DFT results

r2SCAN+rVV10 gives Ba$_{2}$Zn$_{2}$As$_{3}$ (C2/m) an isochoric heat capacity C$_{V}$ at T = 50 K of 75.6 J/(mol K), an isochoric heat capacity C$_{V}$ at T = 100 K of 133.7 J/(mol K), an isochoric heat capacity C$_{V}$ at T = 200 K of 162.4 J/(mol K), an isochoric heat capacity C$_{V}$ at T = 298 K of 168.7 J/(mol K), an isochoric heat capacity C$_{V}$ at T = 600 K of 172.9 J/(mol K) and an isochoric heat capacity C$_{V}$ at T = 1000 K of 174.3 J/(mol K).
PBEsol+DMFT gives Rh$_{3}$PO$_{7}$ (R3m) (with the lattice vectors of Co$_{3}$PO$_{7}$) a Sommerfeld coefficient γ of 15.59 mJ/(mol K²).
r2SCAN meta-GGA predicts that MAX-phase Hf$_{2}$SnN has an energy above the convex hull of 65 meV/atom, a cohesive energy (E$_{coh}$) of 6.28 eV atom⁻¹, a density of states at the Fermi level of 0.37 per eV per atom, a bare electronic specific heat coefficient γ of 3.52 mJ/(mol K²), a density of 12.24 g/cc and a formation energy E$_{f}$ calculated with spin–orbit coupling (SOC) of -1.091 eV atom⁻¹.
r2SCAN meta-GGA predicts that Au$_{4}$In$_{3}$ (I4/mmm) has an energy above the convex hull of 65 meV/atom, a cohesive energy (E$_{coh}$) of 3.16 eV atom⁻¹, a density of states at the Fermi level of 0.27 per eV per atom, a bare electronic specific heat coefficient γ of 4.41 mJ/(mol K²), a density of 13.22 g/cc and a formation energy E$_{f}$ calculated with spin–orbit coupling (SOC) of -0.174 eV atom⁻¹.
r2SCAN, harmonic gives Fe6CoGe (R-3m) an upper edge divided by lower edge of the lowest-frequency gap in the r2SCAN phonon spectrum (set to 1 without a gap) of 1, a zero-point vibrational energy (ZPVE) from the r2SCAN meta-GGA of 40.3 meV/atom and a vibrational entropy S$_{vib}$ at 298 K (r2SCAN) of 210.4 J/(mol K).
a learned potential, harmonic, at constant volume, without any electrons' part, on a structure that the potential relaxed and DFT didn't gives Mg$_{31}$TlGe$_{16}$ (I-43m) (element: Tl) a harmonic heat capacity at 298 K by a learned potential of 1109 J/(mol K).
r2SCAN+rVV10 gives amorphous zinc magnesium aluminum gallium oxide (Mg/(Zn+Mg+Al+Ga) = 0.26, Al/(Zn+Mg+Al+Ga) = 0.18, Ga/(Zn+Mg+Al+Ga) = 0.07) (remark: a learned potential made the glass) a lattice vibrational entropy at 300 K of 2.33 k_B per atom and a zero point energy E$_{ZP}$ of 69.4 meV/atom.
DFT (PBEsol) gives AlB2-type MgB$_{2}$ a standard entropy at 298.15 K of 34.80 J/(mol K). When it is measured, the standard entropy is 8.6 cal/(mol K) (298 K).
PBEsol+DMFT gives Rh$_{4}$Zn$_{3}$Sb (I4/mmm) a Sommerfeld coefficient γ of 3.568 mJ/(mol K²).
r2SCAN meta-GGA predicts that Ni$_{15}$CuAl$_{4}$ (P4/mmm) has an energy above the convex hull of 16 meV/atom, a cohesive energy (E$_{coh}$) of 4.73 eV atom⁻¹, a density of states at the Fermi level of 0.61 per eV per atom, a bare electronic specific heat coefficient γ of 28.8 mJ/(mol K²) and a density of 8.00 g/cc.
DFT (PBEsol) gives InO (I4/mmm) a standard entropy at 298.15 K of 50.68 J/(mol K).
PBEsol+DMFT gives Ru$_{5}$CoNi$_{2}$ (I4/mmm) (at a pressure of 16 GPa) a Sommerfeld coefficient γ of 52.696 mJ/(mol K²).
PBEsol+DMFT gives Mg$_{4}$RhAg (P4/mmm) a Sommerfeld coefficient γ of 4.392 mJ/(mol K²).
PBEsol+DMFT predicts that NiZnAs(001) surface (P4/nmm) (16.6 Å thick) has a Sommerfeld coefficient γ of 4.434 mJ/(mol K²).
r2SCAN meta-GGA predicts that Pt$_{3}$Cu$_{7}$ (C2/m) has an energy above the convex hull of 10 meV/atom, a cohesive energy (E$_{coh}$) of 4.58 eV atom⁻¹, a density of states at the Fermi level of 0.36 per eV per atom, a bare electronic specific heat coefficient γ of 8.6 mJ/(mol K²), a density of 13.45 g/cc and a formation energy E$_{f}$ calculated with spin–orbit coupling (SOC) of -0.144 eV atom⁻¹.
PBEsol+DMFT predicts that Zr$_{2}$PdCu (P4/mmm) has a Sommerfeld coefficient γ of 11.696 mJ/(mol K²).
PBEsol+DMFT predicts that La$_{2}$Fe$_{4}$AsPN$_{2}$ (Amm2) has a Sommerfeld coefficient γ of 98.79 mJ/(mol K²).
PBEsol+DMFT gives NbAu$_{4}$ (I4/m) (ε_[001] = -0.8%, uniaxial) a Sommerfeld coefficient γ of 15.825 mJ/(mol K²).
a learned potential, harmonic, at constant volume, on a structure that the potential relaxed and DFT didn't gives Na$_{3}$Mg$_{6}$GaP$_{6}$O$_{24}$ (R-3c) (element: Mg) a harmonic heat capacity at 298 K by a learned potential of 652 J/(mol K).
r2SCAN meta-GGA predicts that Fe$_{5}$Ni$_{4}$Cu (P-1) has an energy above the convex hull of 68 meV/atom, a cohesive energy (E$_{coh}$) of 4.60 eV atom⁻¹, a density of states at the Fermi level of 0.65 per eV per atom, a bare electronic specific heat coefficient γ of 15.3 mJ/(mol K²) and a density of 8.45 g/cc.
r2SCAN meta-GGA gives Gd$_{3}$(BO$_{3}$)$_{2}$F$_{3}$ (C2/c) a vibrational entropy at 50 K of 20 J/(mol K), a vibrational entropy at 100 K of 73 J/(mol K), a vibrational entropy at 200 K of 183 J/(mol K), a vibrational entropy at 298 K of 274 J/(mol K), a vibrational entropy at 600 K of 472 J/(mol K) and a vibrational entropy at 1000 K of 636 J/(mol K).
r2SCAN meta-GGA gives La$_{2}$YAlC (P4/mmm) an energy above the convex hull of 61 meV/atom, a cohesive energy (E$_{coh}$) of 4.97 eV atom⁻¹, a density of states at the Fermi level of 0.42 per eV per atom, a bare electronic specific heat coefficient γ of 5.00 mJ/(mol K²) and a density of 5.01 g/cc.
PET-OMat, harmonic, at constant volume, on a structure that the potential relaxed and DFT didn't predicts that Ba$_{3}$FeWN$_{5}$ (C2/m) has a harmonic heat capacity at 298 K by a learned potential of 207 J/(mol K).
r2SCAN meta-GGA gives Fe$_{3}$Ni (P4/mmm) an energy above the convex hull of 25 meV/atom, a cohesive energy (E$_{coh}$) of 4.70 eV atom⁻¹, a density of states at the Fermi level of 0.56 per eV per atom, a bare electronic specific heat coefficient γ of 5.24 mJ/(mol K²) and a density of 8.11 g/cc.
r2SCAN+rVV10 gives Cs$_{4}$Pr$_{6}$C$_{2}$I$_{13}$ (I4$_{1}$/amd) an energy above the convex hull of 18 meV/atom, a density of states at the Fermi level of 0.09 per eV per atom, a bare electronic specific heat coefficient γ of 5.2 mJ/(mol K²), a density of 4.96 g/cc and a net non-4f magnetic moment of 0.98 μB per formula unit.
r2SCAN+rVV10 predicts that WMo$_{2}$Te$_{2}$Se$_{2}$S$_{2}$ (P3m1) has an energy above the convex hull of 70 meV/atom, a cohesive energy (E$_{coh}$) of 4.70 eV atom⁻¹, a density of states at the Fermi level of 0.04 per eV per atom, a bare electronic specific heat coefficient γ of 0.72 mJ/(mol K²), a density of 7.19 g/cc and a formation energy E$_{f}$ calculated with spin–orbit coupling (SOC) of -0.577 eV atom⁻¹.
r2SCAN+U gives YFeW$_{2}$O$_{8}$ (P-1) an isochoric heat capacity C$_{V}$ at T = 50 K of 38 J/(mol K), an isochoric heat capacity C$_{V}$ at T = 100 K of 98 J/(mol K), an isochoric heat capacity C$_{V}$ at T = 200 K of 181 J/(mol K), an isochoric heat capacity C$_{V}$ at T = 298 K of 227 J/(mol K), an isochoric heat capacity C$_{V}$ at T = 600 K of 276 J/(mol K) and an isochoric heat capacity C$_{V}$ at T = 1000 K of 290 J/(mol K).
r2SCAN meta-GGA predicts that V5Zn2 (I4/mmm) has an energy above the convex hull of 27 meV/atom, a cohesive energy (E$_{coh}$) of 3.78 eV atom⁻¹, a density of states at the Fermi level of 0.59 per eV per atom, a bare electronic specific heat coefficient γ of 9.80 mJ/(mol K²) and a density of 6.55 g/cc.
PBEsol+DMFT predicts that PdAgSn$_{4}$(101) surface (P4/mmm) (11.4 Å thick) has a Sommerfeld coefficient γ of 5.934 mJ/(mol K²).
r2SCAN meta-GGA gives SrAgScS$_{3}$ (P2$_{1}$/m) a vibrational entropy at 50 K of 25.2 J/(mol K), a vibrational entropy at 100 K of 70.2 J/(mol K), a vibrational entropy at 200 K of 147.6 J/(mol K), a vibrational entropy at 298 K of 201.0 J/(mol K), a vibrational entropy at 600 K of 301.8 J/(mol K) and a vibrational entropy at 1000 K of 377.4 J/(mol K).
r2SCAN meta-GGA gives Mg2ZnS3 (Cc) an isochoric heat capacity C$_{V}$ at T = 50 K of 28.2 J/(mol K), an isochoric heat capacity C$_{V}$ at T = 100 K of 67.8 J/(mol K), an isochoric heat capacity C$_{V}$ at T = 200 K of 115.2 J/(mol K), an isochoric heat capacity C$_{V}$ at T = 298 K of 132.0 J/(mol K), an isochoric heat capacity C$_{V}$ at T = 600 K of 145.2 J/(mol K) and an isochoric heat capacity C$_{V}$ at T = 1000 K of 148.2 J/(mol K).
r2SCAN+U+rVV10 gives K$_{2}$CrCl$_{6}$ (Fm-3m) an energy above the convex hull of 55 meV/atom, a density of states at the Fermi level of 0.12 per eV per atom, a bare electronic specific heat coefficient γ of 2.61 mJ/(mol K²) and a density of 2.59 g/cc.